{"formula": "zinc arsenide (ZnAs)", "sg": "P-1, #2", "xc": "r²SCAN", "average QTAIM charge of Zn [e]": 0.55, "average QTAIM charge of As [e]": -0.55}